First-principles data

Within r2SCAN+rVV10, Ni(111) on a Li3PO4(110) (lithiophosphate structure) substrate is found to have an equilibrium interfacial distance d_0 of 2.36 Å.
monolayer BiOBr on TaN(100) was studied in r2SCAN+rVV10, where its monolayer–substrate separation equals 2.839 Å, its WF of the contact equals 3.054 eV and its VL shift on addition of the two-dimensional layer equals 1.040 eV.
Within r2SCAN+rVV10, Mo(110) on a KBr(001) (rock salt structure) substrate is found to have an equilibrium interfacial distance d_0 of 2.44 Å.
Within r2SCAN+rVV10, Be(0001) on an Al2O3(0001) (corundum structure) substrate is found to have an equilibrium interfacial distance d_0 of 2.05 Å.
Cu3Au(111) on a TiO2(100) (rutile structure) substrate was studied in r2SCAN+rVV10, where its equilibrium interfacial distance d_0 equals 1.99 Å.
Within r2SCAN+rVV10, Ni(001) on an InTaO4(010) (wolframite structure) substrate is found to have an equilibrium interfacial distance d_0 of 1.97 Å.
Pb(001) on InTaO4(010) (wolframite structure) was studied in r2SCAN+rVV10, where its equilibrium interfacial distance d_0 equals 2.40 Å.
Sr(111) on a LaScO3(100) (orthorhombic perovskite structure) substrate was studied in r2SCAN+rVV10, where its equilibrium interfacial distance d_0 equals 2.28 Å.
Within r2SCAN+rVV10, Ir(111) on a BaF2(110) (fluorite structure) substrate is found to have an equilibrium interfacial distance d_0 of 2.18 Å.
Within r2SCAN+rVV10, Ir(111) on a NaCl(001) (rock salt structure) substrate is found to have an equilibrium interfacial distance d_0 of 2.71 Å.
RuAl(110) on LaScO3(100) (orthorhombic perovskite structure) was studied in r2SCAN+rVV10, where its equilibrium interfacial distance d_0 equals 1.44 Å.
Co(0001) on a ZrSiO4(101) (zircon structure) substrate was studied in r2SCAN+rVV10, where its equilibrium interfacial distance d_0 equals 2.17 Å.